DFT results

Mn3CoGe in P2_13, #198 / r²SCAN / volume of the conventional unit cell (Z = 4) 268.6 Å³ / volume per atom 13.43 Å³
Mn2RuInN in P4/mmm, #123 / DFT-LDA / volume of the unit cell (Z = 1) 58.22 Å³